DFT (PBEsol) run on tetragonal RhZnAl4 [I41/amd, No. 141] finished: unit cell volume (Z = 4) = 404.7 Å³
DFT (r2SCAN) run on layered cesium antimony iodide finished: volume of the unit cell = 664.3 Å³, number of formula units Z = 1
r²SCAN+D3(BJ) run on rhombohedral CaZn2WO6 [R3, No. 146] finished: unit-cell volume (hexagonal axes) = 352.6 Å³, number of formula units Z = 3
LAK run on HfTa2SiC4 [P3m1] finished: unit cell volume (8 atoms) = 110.3 Å³
DFT (PBEsol) run on tetragonal KMnF3 (potassium manganese trifluoride) [P4/mmm, No. 123] finished: unit cell volume = 72.54 Å³, number of atoms in the cell = 5
r²SCAN+rVV10 run on cubic Ca3ZnO [Pm-3m, No. 221] finished: unit cell volume (5 atoms) = 109.6 Å³
DFT (r2SCAN) run on orthorhombic Cs2KAlP2 [Ibam, No. 72] finished: unit cell volume = 779.0 Å³, number of atoms in the cell = 24, volume per atom = 32.46 Å³
PET-OMat-S (machine-learned potential) run on InAl3P4 [Amm2] finished: volume of the unit cell = 354.3 Å³, number of formula units Z = 2
DFT (PBE) run on NdV3P3 [Pmc21] finished: conventional cell volume (14 atoms) = 246.8 Å³
DFT (r2SCAN) run on NaBH4 [Pnma] finished: unit-cell volume = 213.6 Å³, number of atoms in the cell = 24
r²SCAN+rVV10 run on monoclinic C10H8CdCl2I2N2 [P21/c, No. 14] finished: unit cell volume (Z = 2) = 740.0 Å³
r²SCAN+U run on orthorhombic AlGeBO5 [Pnnm, No. 58] finished: unit cell volume (32 atoms) = 311.0 Å³
SevenNet-l3i5 (machine-learned potential) run on Mn3Pd11 [C2/m] finished: unit cell volume (28 atoms) = 418.7 Å³, volume per atom = 14.96 Å³
r²SCAN+rVV10 run on tetragonal RuOCl2F [P42/mnm, No. 136] finished: cell volume = 380.0 Å³, number of atoms in the cell = 20
hybrid DFT (HSE06) run on Cs4RbKBi2 [P-62m] finished: volume of the unit cell = 1319 Å³, number of atoms in the cell = 24
MACE-MPA-0 (machine-learned potential) run on tetragonal ScBiAl2O6 [I-42m, No. 121] finished: cell volume = 207.5 Å³, number of formula units Z = 2
TM run on cubic ordered ZrGe0.25Sn0.75 [P-43m, No. 215] finished: volume of the unit cell = 261.6 Å³, number of atoms in the cell = 8
DFT (PBE) run on Pd (palladium) finished: unit-cell volume = 61.48 Å³, number of atoms in the cell = 4
DFT (PBEsol) run on trigonal MgBeZnSe3 [P3m1, No. 156] finished: volume of the conventional unit cell = 130.0 Å³, number of atoms in the cell = 6, volume per atom = 21.66 Å³
DFT (PBEsol) run on wurtzite GaN [P63mc] finished: cell volume V (Z = 2) = 45.49 Å³
BEEF-vdW run on trigonal PtCu3Al6 [P3m1, No. 156] finished: volume of the conventional unit cell (Z = 1) = 155.1 Å³
DFT (r2SCAN) run on orthorhombic Hf4TiRh3 [Pmmm, No. 47] finished: unit cell volume = 141.7 Å³, number of formula units Z = 1
DFT (r2SCAN) run on LaMn6Ge6 [Cmmm] finished: unit cell volume (26 atoms) = 431.9 Å³
DFT (PBE) run on monoclinic TaVO5 [C2/m, No. 12] finished: cell volume V = 369.7 Å³, number of formula units Z = 4